Computed values

Crystal; Symmetry; expt.; Functional; Remark; Result
FePt₂Cu; Pmmm, #47; FePt2Cu (tulameenite, P4/mmm): density = 15.6 g/cm³ (calculated from lattice constants, X-ray cell); r2SCAN meta-GGA; -; "hull distance 16 meV atom⁻¹; crystal binding energy relative to isolated atoms 5.29 eV atom⁻¹; DOS(EF) 0.46 per eV per atom; unenhanced Sommerfeld coefficient γ 4.36 mJ/(mol K²); crystal density 15.45 g cm⁻³; formation energy with SOC -0.293 eV atom⁻¹"
Sc2SbTe; R-3m; -; r²SCAN+rVV10; -; "hull distance 34 meV atom⁻¹; crystal binding energy relative to isolated atoms 4.68 eV atom⁻¹; DOS(EF) 0.52 per eV per atom; unenhanced Sommerfeld coefficient γ 4.88 mJ/(mol K²); crystal density 5.59 g cm⁻³; formation energy with SOC -1.248 eV atom⁻¹"
WRuNi2; I-4m2; -; PBEsol+DMFT; -; electronic specific-heat coefficient γ 9.136 mJ/(mol K²)
NiPtAg₂; P4mm, #99; -; r2SCAN meta-GGA; -; "hull distance 103 meV atom⁻¹; crystal binding energy relative to isolated atoms 3.98 eV atom⁻¹; DOS(EF) 0.65 per eV per atom; unenhanced Sommerfeld coefficient γ 6.16 mJ/(mol K²); crystal density 12.91 g cm⁻³; formation energy with SOC 0.043 eV atom⁻¹"
Sc4Mn2Ga3C3; C2/c; -; r2SCAN meta-GGA; -; "hull distance 27 meV atom⁻¹; crystal binding energy relative to isolated atoms 5.02 eV atom⁻¹; DOS(EF) 0.17 per eV per atom; unenhanced Sommerfeld coefficient γ 4.8 mJ/(mol K²); crystal density 5.07 g cm⁻³"
CaYbH₂Cl₂; P4mm, #99; -; r2SCAN meta-GGA; -; "CV at 50 K 32.4 J/(mol K); CV at 100 K 68.4 J/(mol K); CV at 200 K 92.4 J/(mol K); CV at 298 K 105.6 J/(mol K); CV at 600 K 131.4 J/(mol K); CV at 1000 K 142.2 J/(mol K)"
SiAlON glass (26.1 at.% Si, 13.5 at.% Al, 36.2 at.% O and 24.2 at.% N); -; -; r²SCAN+rVV10; a learned potential made the glass; "S_vib at T = 300 K 1.47 k_B per atom; zero point energy EZP 103 meV atom⁻¹"
La3Pt2Si4; C2/m; -; r2SCAN meta-GGA; -; "hull distance 19 meV atom⁻¹; crystal binding energy relative to isolated atoms 5.78 eV atom⁻¹; DOS(EF) 0.45 per eV per atom; unenhanced Sommerfeld coefficient γ 9.63 mJ/(mol K²); crystal density 7.61 g cm⁻³; formation energy with SOC -1.129 eV atom⁻¹"